Task: estimate the r2SCAN result for Nb2Ni3Al in No. 194.
Answer: spontaneous magnetization 0.37 T and electron spin polarisation at εF 46 %

Task: estimate the r2SCAN+rVV10 and HSE06 result for ZnMnTeSe in No. 160 (remark: signs depend on the cell's orientation).
Answer: piezoelectric matrix element d15 (strain-charge form) 0.9 pC/N, piezoelectric matrix element d22 (strain-charge form) -0.8 pC/N, piezoelectric matrix element d31 (strain-charge form) -1.0 pC/N and piezoelectric matrix element d33 (strain-charge form) 2.2 pC/N

Q: What does PBEsol give for Pb4GeSe3Te2 in No. 166?
A: The atomic volume is 28.8 Å³ per atom.

Q: What does r2SCAN give for Tc4Co11Ge5 in No. 166?
A: The modulus of elasticity in shear is 80 GPa and the Young's modulus (Y) is 213 GPa.

Q: What does r2SCAN+rVV10 give for C2H2N8O3Pb in No. 15?
A: The ratio of bulk to shear moduli (K/G) is 2.24, the longitudinal wave velocity is 4.47 km s⁻¹, the shear wave velocity is 2.37 km s⁻¹, the vm is 2.65 km s⁻¹, the Debye temperature θD is 361 K and the minimal lattice thermal conductivity (k_min) is 1.1 W m⁻¹ K⁻¹.

Q: What does r2SCAN+rVV10 give for ordered Si3.5Ge0.5C3 in No. 160?
A: The cell length a is 3.053 angstrom, the length of lattice vector c is 62.84 angstrom, the ρ_calc is 3.352 g/cm3, the avg. NN distance rNN is 1.918 angstrom, the shortest bond length from Ge to its first coordination sphere is 2.485 angstrom and the longest Ge–X distance (X = first-shell neighbor) is 2.485 angstrom.

Task: estimate the r2SCAN+U+rVV10 result for Bi2NiF8 in No. 12.
Answer: hole density-of-states effective mass 9.8 m₀, valence band effective density of states Nv at room temperature 7.7e+20 per cm³ and energy separation to the next valence band of the same spin 0.02 eV

Q: What does r2SCAN+rVV10 give for zircon-type HfSiO4(100) with a cubic ZnTe(110) overlayer?
A: The interface separation energy is 0.664 J m-2, the shortest nearest-neighbour distance across the interface is 2.07 angstrom and the interface dipole Δ is 0.144 eV.